Compound & Symmetry & Method & Remark & Result \\
\hline
Co3Ni2Pt & C2 & r2SCAN & - & magnetic moment 7.58 μB per formula unit \\
IrNpSrO$_{6}$ & P$\bar{3}$1c, #163 & r2SCAN & - & magnetic moment per formula unit 0.00 μB \\
Ni$_{2}$Co$_{3}$ & C2/m, #12 & LDA & another spin order may be lower & net magnetic moment 6.05 μB per formula unit \\
Zn3InAlSe6 & R3 & r2SCAN+rVV10 & - & total magnetic moment 0.00 μB per formula unit \\
Pu$_{2}$AgNa$_{3}$S$_{6}$ & C2/m, #12 & r2SCAN & - & total magnetic moment 8.00 μB per formula unit \\
Fe$_{4}$LiNaO$_{6}$ & P$\bar{3}$m1, #164 & LDA & another spin order may be lower & net moment per formula unit 17.82 μB \\
BaSr7Cu2Co6O24 & Amm2 & r2SCAN+U & - & total magnetic moment 16.74 μB per formula unit \\
CdMoTeO6 & P-421m & r2SCAN+D4 & - & total spin moment 0.00 μB/formula unit \\
TeClF$_{5}$ & Cc, #9 & r2SCAN+D4 & - & total spin moment 0.00 μB per formula unit \\
Mn$_{2}$CoSr$_{8}$N$_{8}$ & C2/m, #12 & r2SCAN & - & net moment 1.00 μB/formula unit \\
CoMn$_{3}$Ti$_{4}$ & Pmmm, #47 & r2SCAN & - & magnetic moment 3.10 μB/formula unit \\
Ni$_{4}$NdCa$_{2}$ & R$\bar{3}$m, #166 & r2SCAN & 4f moments left out; the magnetic order is undecided & magnetic moment 0.00 μB/formula unit \\